First-principles data

r2SCAN gives rhombohedral Lu2O3 (lutetium oxide) (R-3c) (at 600 K) a cubic forces at classical thermal displacements percent of harmonic of 21, a four phonon percent of heat carrying phonons scattering of 8 and a tunnelling percent of conductivity of 6. HSE06 + spin-orbit coupling predicts that holes in Ag2AuAlF6 (C2/m) has a highest power factor over relaxation time (300 K) of 30 ×10¹⁰ W/(m K² s), a highest power factor over relaxation time (600 K) of 33 ×10¹⁰ W/(m K² s) and a highest power factor over relaxation time (900 K) of 30 ×10¹⁰ W/(m K² s). HSE06 predicts that the neutral point defect N(i) in hexagonal HfZr2N3 (P-6m2) (48-atom cell, from the pure elements) (remark: doubtful: it includes the strain energy of another functional's geometry) has a formation energy of 2.89 eV. r2SCAN predicts that K2NF7 (P-1) has a volume of 17.9 Å³ per atom.